First-principles data

hybrid DFT (HSE06) predicts that hexagonal InFeO3 [P6_3/mmc, hexagonal] has a cell volume of 117.3 Å³ and a number of formula units Z of 2.
rVV10 predicts that C10H20N6NiO8S2 [P-1] has a cell volume (Z = 1) of 427.4 Å³.
DFT (r2SCAN) gives WScB4 [Pbam, orthorhombic] a cell volume (24 atoms) of 237.4 Å³ and a volume per atom of 9.890 Å³.
DFT (PBEsol) gives HfTa2C2Si [I4mm, tetragonal] a cell volume (12 atoms) of 170.5 Å³ and a volume per atom of 14.21 Å³.
optPBE-vdW gives Au2ZnGeS3Te [Cm] a cell volume of 393.2 Å³ and a number of formula units Z of 2.
DFT (r2SCAN) predicts that Ta2V3P [P63/mmc] has a cell volume of 171.8 Å³, a number of formula units Z of 2 and a volume per atom of 14.32 Å³.
rev-vdW-DF2 gives Sn2Zr2S5Se3 [P3m1, trigonal] a cell volume of 286.5 Å³ and a number of formula units Z of 1.
DFT (LDA) predicts that xenon [P6_3/mmc, hexagonal] has a cell volume (2 atoms) of 98.57 Å³ and a volume per atom of 49.28 Å³.